DFT results

We ran r2SCAN on Na2Li2TiSe4 in I-42m and found that its E_g (r2SCAN, no SOC) is 2.51 eV.
We ran rVV10 on Ti₂NbSe₆ in R3̄ and found that its computed energy band gap is 0.00 eV.
We ran r2SCAN+U on Co₅RhO₈ in R3̄m and found that its Co 3d electron count per atom (filled states) is 7.2, its normalized first moment of the occupied Co 3d projected density of states about the VBM is -2.97 eV, its Rh 4d electron count per atom (filled states) is 7.3, its normalized first moment of the occupied Rh 4d projected density of states about the VBM is -2.02 eV, its O 2p electron count per atom (filled states) is 5.0 and its normalized first moment of the occupied O 2p projected density of states about the VBM is -4.45 eV.
When V₂CrNi in P4/mmm is calculated with r2SCAN, the plasma frequency is 3.80 eV, the square root of the mean-square Fermi velocity is 3.69 ×10⁵ m/s, the bulk resistivity × electron mean free path is 14.0 ×10⁻¹⁶ Ω m², the minimum plasma frequency is 3.39 eV, the largest principal plasma frequency is 4.51 eV and the ρλ along the most favorable axis is 10.0 ×10⁻¹⁶ Ω m².
When Ag₂Zn(CO₃)₂ in R3̄ is calculated with r2SCAN, the highest LO frequency of the IR-active modes is 1514 1/cm.
We ran r2SCAN+rVV10 with HSE06 band edges on Fm-3m HfB12(100) on P21/c La2SiO5(100) (remark: this method failed a lab check: a barrier's change between two metals on one substrate) and found that its n-SBH is 2.44 eV and its p-SBH is 3.80 eV.
When Fm-3m ZrN(100) on Pnma GeS(100) is calculated with r2SCAN+rVV10 with HSE06 band edges (remark: this method failed a lab check: a barrier's change between two metals on one substrate), the n-SBH is 0.35 eV and the p-SBH is 1.33 eV.
When FeCoNi in I4mm is calculated with PBEsol, the lowest zone-center optical phonon frequency (negative if imaginary) is 166.7 1/cm.
We ran PBEsol on Rb₂Li₂RhO₄ in C2/m and found that its volume is 12.6 A^3/atom.
We ran HSE06 on ordered Rb₁.₅Li₀.₅USe₃ in C2/m and found that its computed minimum direct band gap is 2.13 eV.
When holes in Cd₂ZnTe₂Se in Cmc2₁ is calculated with HSE06+SOC, the largest ratio of power factor to scattering time at 300 K with a thermopower of at least 100 μV/K in magnitude is 4.4 ×10¹⁰ W/(m K² s).
When S vacancy in Mg5CdS6 in C2/m (site 8j at 0.24 0.17 0.25) is calculated with r2SCAN with HSE06 band edges (remark: further charges may be stable), the ZPL of the conduction-band-to-defect transition (initial charge state +1) is 1.55 eV, the relaxation energy for electron capture in charge state +1 is 1.30 eV, the mean phonon energy of the q → q − 1 electron-capture transition with q = +1 is 18 meV, the lower-bound estimate of the Huang–Rhys parameter S for electron trapping in charge state +1 is 72.5 and the classical electron capture barrier ΔE_b (initial charge +1) is 0.01 eV.
When Nb2AuAl3 in P63/mmc is calculated with r2SCAN, the magnitude of the Al quadrupole coupling constant is 0.963 MHz and the highest ν_NQR(Al) is 0.277 MHz.
We ran HSE06+D3(BJ) on a sheet of ordered Hf₀.₅Ti₀.₅Se₂ in C2/m (2-layer) and found that its surface ionization potential (IP) is 5.76 eV.
When a rock-salt AgF(111) slab in Fm3̄m (outermost layer a half layer of F, subsurface Ag) is calculated with r2SCAN, the scalar surface stress ½ Tr f (positive if tensile) is 0.2 N/m.
When Cr2TiSe4 in C2/m is calculated with PET-OMat-S (machine-learned potential), the volume is 20.0 A^3/atom.
We ran HSE06 on an AcAt₃(0001) slab in P6₃/m (slab thickness = 9.8 Å) and found that its average nearest-neighbor distance is 3.397 Å, its vertical distance between the film's topmost and bottommost nuclei is 8.172 Å and its shortest interatomic contact is 3.362 Å.
We ran r2SCAN+SOC on CuGa5S8 in P-42m and found that its Seebeck coefficient S (undoped, DOS scattering, 900 K) is -721 uV/K.
When TaV₃Mo₆ in P1̄ is calculated with r2SCAN, the Fermi-level density of states g(E_F) in the presence of SOC is 0.60 per eV per atom.
When Ni₄GaGe in Pmc2₁ is calculated with r2SCAN, the plasma frequency is 2.92 eV, the square root of the mean-square Fermi velocity is 3.18 ×10⁵ m/s, the bulk resistivity × electron mean free path is 19.7 ×10⁻¹⁶ Ω m², the minimum plasma frequency is 2.40 eV, the largest principal plasma frequency is 3.66 eV and the ρλ along the most favorable axis is 12.9 ×10⁻¹⁶ Ω m².
When BaSc(AsO4)2 in C2/m is calculated with r2SCAN, the E_above_hull is 98 meV/atom, the atomization energy per atom is 5.06 eV/atom and the crystallographic density D_x is 3.97 g/cm3.
We ran r2SCAN on a Ni-for-Ir substitution (NiIr) in Ir₃Sn₇ in Im3̄m (1/12 substitution) and found that its ΔE_sub is 1.30 eV.
We ran PBEsol on CuNb₂O₆ in P1̄ (remark: not the ground state) and found that its net magnetic moment μ is 0.11 μB per atom.
When RuIrZn6 in Pmm2 is calculated with r2SCAN, the Re(ε) at 633 nm is 0.20 and the imaginary part of the dielectric function at 633 nm is 23.
When the (10-1) surface of Bi3SbS6 in P21/m (ending in S over Bi) is calculated with r2SCAN+rVV10, the surface relaxation Δz of the outer S atoms (relative to the slab center, outward positive) is 0.00 Å.
We ran r2SCAN on NaSr3OsO6 in R-3c and found that its antiferromagnetic transition temperature is 75 K, its T_MFA is 101 K, its asymptotic Curie temperature is -116 K, its energy width of the spin-wave spectrum is 19 meV, its maximum magnon velocity is 11 km/s and its minimum spin-wave velocity is 8.5 km/s.
When CoAu₂AgIn₂ in R3m is calculated with r2SCAN (remark: doubtful), the mean density of states in a window of roughly ±0.2 eV centred on E_F is 0.456 states/eV per atom and the spin polarisation near the Fermi level is -17.71 %.
When PdAu₃Be₄ in R3 is calculated with isotropic Eliashberg theory in r2SCAN, the isotropic Eliashberg T_c is 3.1 K.
When a Cl-for-Se substitution (ClSe) in PdSe₂ in P2₁/c is calculated with HSE06 (remark: further charges may be stable), the trap level E_t − E_v (-/0) is 0.69 eV and the trap depth E_c − E_t (-/0) is 0.35 eV.
When PtCu₃Al₆ in P3m1 ((0001)-plane biaxial strain: +1.2%) is calculated with PBEsol, the volume is 15.2 A^3/atom.
When GeTeSe in P2₁/m (temperature: 600 K) is calculated with r2SCAN+rVV10, the median group velocity of heat-carrying phonons along the direction of lowest thermal conductivity is 0.98 km/s and the median lifetime of the phonons responsible for heat conduction along the hardest heat-flow direction is 6.5 ps.
When Pt₂Ag₃ in R3̄m is calculated with r2SCAN, the formation enthalpy is -0.07 eV/atom.